Computed values

Formula & Symmetry & Functional & Remark & Maximum zone-center phonon frequency (no LO-TO splitting) [cm^-1] \\
\hline
PtAl4Ga & P4/mmm & DFT-HSE06 & without LO-TO splitting & 325 \\
Zr15VO32 & P1 & r2SCAN+U & without LO-TO splitting & 797 \\